Computed values

CaMgO<sub>2</sub> in Pmmn was studied in r²SCAN, where its lowest optical phonon frequency at Γ (imaginary shown as negative) equals 82.52 1/cm.
Within r2SCAN+rVV10, P-4m2 Ga<sub>2</sub>AsP(100) [zincblende (110)] with a Fm-3m NbN(100) overlayer (remark: this method failed a lab check: work of separation) is found to have an ideal work of separation (W<sub>sep</sub>) of 1.25 J m⁻².
Within r²SCAN, La2MgGa6 in P-3m1 is found to have a width of the energy range where the principal components of Re ε differ in sign of 0.00 eV and an absorptive part ε<sub>2</sub> of the interband dielectric function averaged from 800 to 2500 nm of 46.
Within r2SCAN+rVV10, NpUBa<sub>2</sub>S<sub>6</sub> in P2<sub>1</sub>/c is found to have an average net Bader charge per Ba atom of 1.52 e, an average net Bader charge per U atom of 2.17 e, an average net Bader charge per Np atom of 1.92 e and an average net Bader charge per S atom of -1.19 e.
CuPt<sub>3</sub>Y<sub>2</sub> in R-3m was studied in PBEsol, where its incompressibility equals 164 GPa.
Within PBEsol, with HSE06's band energies, NdLiO<sub>2</sub> in P2<sub>1</sub>/c is found to have a share of electron resistivity from LA and TA phonon scattering (nearest 5%) of 5 %, a τ<sub>m</sub> (electrons) of 12 fs, an electron mobility μ<sub>e</sub> along the most favorable axis, from full electron–phonon matrix elements of 28 cm²/(V s), a thermopower magnitude at an electron density of 10¹⁸ cm⁻³ from the same model of 530 μV K⁻¹, an electron density-of-states effective mass (HSE06) of 2.29 m_e and a μ(m*<sub>DOS</sub>/m<sub>0</sub>)^(3/2) for electrons of 55 cm²/(V s).
Within PBEsol, AuMoZrHf in P4mm is found to have a computed band-gap energy of 0.0 eV.
P2/c InNbO<sub>4</sub>(110)/R3m GeTe(11-20) was studied in r2SCAN+rVV10 with HSE06 band edges, where its valence band offset ΔE<sub>v</sub> (positive if lower in GeTe) equals -3.39 eV and its conduction band offset ΔE<sub>c</sub> (positive if lower in GeTe) equals 0.78 eV.
Within r²SCAN, Zn<sub>6</sub>Ca<sub>2</sub>Si<sub>3</sub> in P31m is found to have a unit-cell parameter a of 7.455 Å and a unit-cell edge length c of 4.107 Å.
Within MACE-MPA-0+D3(BJ) (machine-learned potential), ordered AlP<sub>0.4</sub>As<sub>0.2</sub>Sb<sub>0.4</sub> in Imm2 (at 1.5 gigapascals) is found to have an average volume per atom of 23 Å³ per atom.
Within r²SCAN, Ga<sub>5</sub>Zn<sub>3</sub>Y<sub>2</sub> in Ibam is found to have a DOS at E<sub>F</sub> of 0.24 per eV per atom.
Within r²SCAN, CrMo<sub>2</sub>B<sub>2</sub> in Immm is found to have an absorption cross section per unit volume of a small sphere in water from 400 to 700 nm of 12 μm²/μm³ and an absorption cross section per unit volume of a small sphere in water from 700 to 1350 nm of 4.3 μm²/μm³.
Within HSE06+D3(BJ), C<sub>2</sub>N<sub>2</sub>Te<sub>4</sub> in P2<sub>1</sub>/c is found to have a computed E<sub>g</sub>^dir of 1.848 eV and a harmonic mean of the directional hole effective masses of 0.739 m_e.
Within PBEsol + spin-orbit coupling, B1 LaTe is found to have a (1/ρ)(dρ/dT) at 300 K of 0.34 % per K, a volume resistivity at 77 K of 5.1 μΩ cm, a lowest 8 nm nanowire resistivity among the three axes at 300 K of 36 μΩ cm, a current-weighted MFP at 300 K of 6.1 nm, a Drude scattering time τ at 300 K of 8.4 fs and an electronic part of the thermal conductivity at 300 K derived from the electrical resistivity via the W–F law of 31 W/mK.
Sn<sub>12</sub>Ni<sub>7</sub>Ba in Im-3 was studied in r²SCAN, where its density ρ equals 7.51 g/cm3, its energy above the convex hull of competing phases equals 202 meV/atom, its crystal binding energy relative to isolated atoms equals 3.74 eV per atom and its electronic DOS g(E<sub>F</sub>) equals 0.47 per eV per atom.
Within r2SCAN with HSE06 band edges, N substituting for Si in Ca<sub>3</sub>SiO in Pnma (at the chemical potential limit most favorable to the defect) is found to have an energy of formation for net charge +1 with the electron chemical potential at the VBM of 2.09 eV, an energy of formation for net charge 0 with the electron chemical potential at the VBM of 2.52 eV and an energy of formation for net charge -1 with the electron chemical potential at the VBM of 3.39 eV.
Within HSE06, ZnTi<sub>6</sub>Si in Pm-3 is found to have an average volume per atom of 16 Å³ per atom.
The (11-20) face of TiHfN in P3m1 (film 12.4 angstroms in thickness) was studied in PET-OMat-S (machine-learned potential), where its E<sub>surf</sub> equals 2.1 J m⁻².
La(SeO3)F in P-1 was studied in r²SCAN, where its electron effective mass along an axis tilted 6 degrees from [111] equals 0.83 m_e, its electron effective mass m<sub>e</sub>* at 14° from a equals 5.1 m_e and its electron effective mass along an axis tilted 8 degrees from [01−1] equals 26 m_e.
Within r²SCAN, RhPtCa<sub>2</sub>O<sub>6</sub> in C2/m is found to have an electron DOS mass m<sub>de</sub> of 14 m_e, an effective density of states at the conduction band edge at 300 K of 1.3e+21 cm⁻³, a ΔE to next CB (same spin) of 1.31 eV, a hole mass of 4.5 m_e, a hole DOS effective mass of 4.9 m_e and a N<sub>v</sub> at 300 K of 2.7e+20 cm⁻³.
Within r2SCAN+rVV10 shifted to the HSE06 gap, ordered Sr<sub>0.5</sub>Ca<sub>0.5</sub>SnS<sub>2</sub> in P2/m is found to have a computed optical absorption onset relative to E<sub>g</sub> of 0.52 eV, a direct absorption onset at α = 10 μm⁻¹ of 3.08 eV, a linear absorption coefficient (direct transitions, 589 nm) of 0.61 per μm and an ideal PCE at 0.5 μm absorber thickness (direct transitions only) of 16.5 %.
Within r²SCAN, Y4CTe in C2/c is found to have a computed E<sub>g</sub>^SOC of 0.00 eV.
Li on Sr's site in orthorhombic SrSnO3 in Pnma was studied in r2SCAN with HSE06 band edges, where its no-phonon line energy for electron trapping by the defect in charge state 0 equals 2.78 eV, its structural relaxation energy after a defect of charge 0 captures an electron equals 0.95 eV, its mean phonon energy E<sub>ph</sub> for capture of an electron by the 0 charge state equals 51 meV, its Huang–Rhys factor S (lower bound, electron capture, q = 0) equals 18.8, its classical electron capture barrier ΔE<sub>b</sub> (initial charge 0) equals 0.88 eV and its vertical emission energy for radiative electron capture by the 0 state equals 1.83 eV.
InCo<sub>4</sub>Y<sub>4</sub> in C2/m was studied in r²SCAN, where its main component V<sub>zz</sub> of the EFG tensor at In equals 13.8 ×10²¹ V/m², its EFG asymmetry parameter η at the In site equals 0.35, its In NQCC (absolute value) equals 258 MHz and its highest zero-field quadrupole resonance frequency of the In nuclei equals 42.6 MHz.